First-principles data

| crystal | symmetry | case | experiment | theory | remark | result |
|---|---|---|---|---|---|---|
| B4CaFe | Pbam | - | - | r²SCAN | - | energy above the convex hull 48 meV/atom; cohesive energy 5.60 eV per atom; total density of states (TDOS) at E_F 0.019 per eV per atom; band value of the electronic specific heat coefficient 0.24 mJ/(mol K²); crystallographic density D_x 4.09 g/cm3 |
| Ag3Sc2Se6Y | C2/m | - | - | r²SCAN | - | C_v(50 K) 144 J/(mol K); C_v(100 K) 232 J/(mol K); C_v(200 K) 278 J/(mol K); C_v(298 K) 289 J/(mol K); C_v(600 K) 296 J/(mol K); C_v(1000 K) 299 J/(mol K) |
| Co2WY2 | Immm | - | - | PBEsol+DMFT | - | electronic heat capacity coefficient 11.140 mJ/(mol K²) |
| LaAuGe | P63mc | - | - | r²SCAN | - | C_v(50 K) 38.7 J/(mol K); C_v(100 K) 60.3 J/(mol K); C_v(200 K) 70.5 J/(mol K); C_v(298 K) 72.9 J/(mol K); C_v(600 K) 74.4 J/(mol K); C_v(1000 K) 74.7 J/(mol K) |
| HfInNSc | P-6m2 | - | - | r2SCAN, harmonic, at constant volume | - | harmonic heat capacity C_V at 298 K (r2SCAN) 86.4 J/(mol K) |
| Ba(AsF6)F | P-1 | - | - | r²SCAN | - | S_vib(50 K) 31.5 J/(mol K); S_vib(100 K) 81.0 J/(mol K); S_vib(200 K) 165.6 J/(mol K); S_vib(298 K) 231.3 J/(mol K); S_vib(600 K) 369.9 J/(mol K); S_vib(1000 K) 479.7 J/(mol K) |
| WC-type VN | P-6m2 | - | VN (Fm-3m): linear thermal expansion coefficient 8.1 10⁻⁶/K (293 to 1373 K, porosity 4.5%), heat capacity 9.08 cal/(mol K) (298.15 K, low-temperature calorimetry), standard entropy 37.3 J/(mol K) (298 K) | PET-OMAD-S (machine-learned potential) | - | average linear thermal expansion coefficient at room temperature 5.612 ppm/K; mean Gruneisen parameter ⟨γ⟩ (300 K) 1.548; isobaric heat capacity C_p at room temperature 33.70 J/(mol K); absolute entropy at 298.15 K 21.96 J/(mol K) |
| As2MnNi7Sb2 | I4/mmm | - | - | r²SCAN | - | energy above the convex hull 95 meV/atom; cohesive energy 4.06 eV per atom; total density of states (TDOS) at E_F 0.48 per eV per atom; band value of the electronic specific heat coefficient 13.6 mJ/(mol K²); crystallographic density D_x 7.85 g/cm3; formation energy with SOC -0.175 eV per atom |
| BLaO6W | P21 | - | - | harmonic phonons in HSE06 (as a correction to r2SCAN's) | - | lattice vibrational entropy at 298 K from HSE06 harmonic phonons 180.0 J/(mol K); HSE06 harmonic constant-volume heat capacity C_V at 298 K 153.9 J/(mol K); upper edge divided by lower edge of the lowest-frequency gap in the HSE06 phonon spectrum (set to 1 without a gap) 1.08; highest Γ-point phonon frequency without LO-TO splitting (HSE06) 1480 1/cm; wavenumber of the largest imaginary mode at the HSE06 level (written as negative, 0 if absent) 0 1/cm; HSE06 frequency of the softest zone-centre optic mode (negative when imaginary) 57 1/cm |
| Cu2LaZn4 | I4/mmm | - | - | r²SCAN | - | energy above the convex hull 95 meV/atom; cohesive energy 2.73 eV per atom; total density of states (TDOS) at E_F 0.31 per eV per atom; band value of the electronic specific heat coefficient 5.18 mJ/(mol K²); crystallographic density D_x 7.76 g/cm3 |
| As2PdY | P4/nmm | - | - | r²SCAN | - | energy above the convex hull 126 meV/atom; cohesive energy 4.45 eV per atom; total density of states (TDOS) at E_F 0.73 per eV per atom; band value of the electronic specific heat coefficient 6.88 mJ/(mol K²); crystallographic density D_x 7.29 g/cm3 |
| CaIr8Y3 | R3m | - | - | r²SCAN | - | energy above the convex hull 0.0 meV/atom; cohesive energy 6.75 eV per atom; total density of states (TDOS) at E_F 0.74 per eV per atom; band value of the electronic specific heat coefficient 20.8 mJ/(mol K²); crystallographic density D_x 14.31 g/cm3; formation energy with SOC -0.802 eV per atom |
| Sc4GeCAs | I4mm | - | - | r²SCAN | - | energy above the convex hull 61 meV/atom; cohesive energy 5.36 eV per atom; total density of states (TDOS) at E_F 0.64 per eV per atom; band value of the electronic specific heat coefficient 10.57 mJ/(mol K²); crystallographic density D_x 4.28 g/cm3 |
| P2TaTi | Pc | - | - | PBEsol+DMFT | - | electronic heat capacity coefficient 6.624 mJ/(mol K²) |
| ordered AlP0.4As0.4Sb0.2 | Imm2 | - | - | PET-OMAD-S (machine-learned potential) | - | lowest q = 0 optical phonon frequency ν_opt (minus sign if imaginary) 60.05 1/cm; average linear thermal expansion coefficient at room temperature 2.603 ppm/K; mean Gruneisen parameter ⟨γ⟩ (300 K) 0.344; isobaric heat capacity C_p at room temperature 43.58 J/(mol K); absolute entropy at 298.15 K 54.92 J/(mol K) |
| Se3Tl3Yb | P21/m | - | - | r2SCAN+rVV10 | - | energy above the convex hull 13 meV/atom; cohesive energy 3.46 eV per atom; total density of states (TDOS) at E_F 0.41 per eV per atom; band value of the electronic specific heat coefficient 6.86 mJ/(mol K²); crystallographic density D_x 7.91 g/cm3; formation energy with SOC -0.936 eV per atom |
| Nb4GeC2S | P-6m2 | - | - | r²SCAN | - | energy above the convex hull 22 meV/atom; cohesive energy 6.74 eV per atom; total density of states (TDOS) at E_F 0.44 per eV per atom; band value of the electronic specific heat coefficient 8.24 mJ/(mol K²); crystallographic density D_x 7.38 g/cm3 |
| AuBa5Pt2 | Cmcm | - | - | r²SCAN | - | energy above the convex hull 63 meV/atom; cohesive energy 3.80 eV per atom; total density of states (TDOS) at E_F 0.41 per eV per atom; band value of the electronic specific heat coefficient 7.68 mJ/(mol K²); crystallographic density D_x 5.83 g/cm3; formation energy with SOC -0.637 eV per atom |
| BCaPdRh2 | P4/mmm | - | - | r²SCAN | - | energy above the convex hull 98 meV/atom; cohesive energy 5.18 eV per atom; total density of states (TDOS) at E_F 0.67 per eV per atom; band value of the electronic specific heat coefficient 7.90 mJ/(mol K²); crystallographic density D_x 8.14 g/cm3 |
| Cl6Sn2Tl | C2/m | - | - | r2SCAN+rVV10 | - | energy above the convex hull 127 meV/atom; cohesive energy 3.04 eV per atom; total density of states (TDOS) at E_F 0.14 per eV per atom; band value of the electronic specific heat coefficient 2.97 mJ/(mol K²); crystallographic density D_x 3.91 g/cm3; formation energy with SOC -1.111 eV per atom |
| SbScSe3 | P21/m | - | - | r2SCAN+rVV10 | - | S_vib(50 K) 24.5 J/(mol K); S_vib(100 K) 71.5 J/(mol K); S_vib(200 K) 142.5 J/(mol K); S_vib(298 K) 189.0 J/(mol K); S_vib(600 K) 274.0 J/(mol K); S_vib(1000 K) 337.5 J/(mol K) |
| P3PdSi2 | Imm2 | - | - | r²SCAN | - | energy above the convex hull 20 meV/atom; cohesive energy 4.24 eV per atom; total density of states (TDOS) at E_F 0.12 per eV per atom; band value of the electronic specific heat coefficient 1.68 mJ/(mol K²); crystallographic density D_x 3.86 g/cm3 |
| monoclinic Ag2CO3 | - | at a pressure of 4 GPa | Ag2CO3 (P21/m) at ambient pressure: heat capacity 112.26 J/(mol K) (298 K), standard entropy 167.4 J/(mol K) (298 K) | GGA-PBEsol | - | lowest q = 0 optical phonon frequency ν_opt (minus sign if imaginary) 18.32 1/cm; average linear thermal expansion coefficient at room temperature 13.28 ppm/K; mean Gruneisen parameter ⟨γ⟩ (300 K) 1.196; isobaric heat capacity C_p at room temperature 107.40 J/(mol K); absolute entropy at 298.15 K 151.44 J/(mol K) |
| AgHf2Nb | P4/mmm | - | - | PBEsol+DMFT | - | electronic heat capacity coefficient 9.584 mJ/(mol K²) |
| Sr2Zn7 | R-3m | - | - | r²SCAN | - | energy above the convex hull 46 meV/atom; cohesive energy 1.75 eV per atom; total density of states (TDOS) at E_F 0.40 per eV per atom; band value of the electronic specific heat coefficient 8.55 mJ/(mol K²); crystallographic density D_x 5.98 g/cm3 |
| W2Fe3Co | P63/mmc | - | - | r²SCAN | - | energy above the convex hull 197 meV/atom; cohesive energy 5.67 eV per atom; total density of states (TDOS) at E_F 0.76 per eV per atom; band value of the electronic specific heat coefficient 10.74 mJ/(mol K²); crystallographic density D_x 12.95 g/cm3; formation energy with SOC 0.117 eV per atom |
| MoNbSe6W | P3m1 | - | - | PBEsol+DMFT | - | electronic heat capacity coefficient 7.821 mJ/(mol K²) |
| ordered Ta0.5Nb0.5W0.5Mo0.5 | Cmmm | - | - | PBEsol+DMFT | - | electronic heat capacity coefficient 3.046 mJ/(mol K²) |
| SrAl3 | P63/mmc | - | - | r²SCAN | - | energy above the convex hull 43 meV/atom; cohesive energy 3.37 eV per atom; total density of states (TDOS) at E_F 0.42 per eV per atom; band value of the electronic specific heat coefficient 3.96 mJ/(mol K²); crystallographic density D_x 3.19 g/cm3 |
| Al3Si2Y3 | Cmcm | - | - | r²SCAN | - | energy above the convex hull 81 meV/atom; cohesive energy 4.68 eV per atom; total density of states (TDOS) at E_F 0.40 per eV per atom; band value of the electronic specific heat coefficient 7.60 mJ/(mol K²); crystallographic density D_x 3.89 g/cm3 |
| MoTeSeF | P2/m | 1 + 1 superlattice | - | PBEsol+DMFT | doubtful: the cells may differ in a second way, such as a distortion that only some of them made, so their differences needn't come from the stated change | electronic heat capacity coefficient 3.952 mJ/(mol K²) |
| BaRhSiSr | R3m | - | - | PBEsol+DMFT | - | electronic heat capacity coefficient 14.832 mJ/(mol K²) |